{"compound": "ordered Sc0.25Al0.75N", "space_group": "R3m", "system": "(0001)-plane biaxial strain: -0.75%", "method": "GGA-PBEsol", "frequency of the lowest Γ-point optical mode (negative values denote imaginary frequencies) [cm-1]": 86.63, "mean high-frequency relative permittivity": 5.396, "zero-frequency electronic refractive index (directional average)": 2.323, "extraordinary minus ordinary refractive index": -0.051}
{"compound": "Co2Fe3Sb(PO4)6", "space_group": "P1", "method": "r2SCAN+U", "shear modulus μ [GPa]": 58.2, "elastic modulus [GPa]": 154, "Poisson's ratio (μ)": 0.32, "theoretical density [g cm⁻³]": 3.70, "bulk modulus (K) [GPa]": 142, "AU": 0.14}
{"compound": "NaTl3Zn2F8", "space_group": "P-3m1", "method": "r²SCAN", "conduction-band density-of-states effective mass [m_e]": 1.4, "conduction-band effective DOS at 300 K [per cm³]": 4.2e+19, "energy separation to the next conduction band [eV]": 0.93, "hole effective mass mp* [m_e]": 4.0, "valence band DOS mass [m_e]": 10, "effective density of states in the valence band at 300 K [per cm³]": 8.3e+20}
{"compound": "rutile titania", "space_group": "P4_2/mnm", "system": "nearest-neighbor V_O–F_O pair", "method": "HSE", "remark": "sensitive to the host's soft mode; shallow levels aren't counted", "most negative stable charge state [e]": 0}
{"compound": "6H-zinc sulphide", "system": "point defect Li_Zn, Wyckoff site 2a, x = 0, y = 0, z = 0", "method": "DD-RSH-CAM", "remark": "further charges may be stable", "ZPL energy for electron capture by the 0 charge state [eV]": 3.46, "Franck-Condon shift dFC for capture of an electron by a center of charge 0 [eV]": 0.22, "mean phonon energy Eph for capture of an electron by the 0 charge state [meV]": 41, "lower-bound Huang-Rhys factor for capture of an electron by the defect with charge 0": 5.3, "classical NMP barrier (e⁻ capture, initial charge state 0) [eV]": 12.16, "photoluminescence peak energy for radiative recombination of a conduction-band electron with the defect in charge state 0 [eV]": 3.25}
{"compound": "CdIrNiPb", "space_group": "F-43m", "method": "LDA", "E_form [eV per atom]": 0.27}
{"compound": "Na2TiO3", "space_group": "C2/c", "method": "r²SCAN", "hole effective mass mh* at 15° to the [10−1] axis [m_e]": 1.4, "hole effective mass mh* at 20° to the [101] axis [m_e]": 4.4, "mh* along b [m_e]": 5.1}
{"compound": "BaMg9Al2", "space_group": "I4_1/amd", "method": "r²SCAN", "⟨V_Bader⟩(Ba) [Å3]": 31.8, "⟨V_Bader⟩(Mg) [Å3]": 15.2, "⟨V_Bader⟩(Al) [Å3]": 60.0}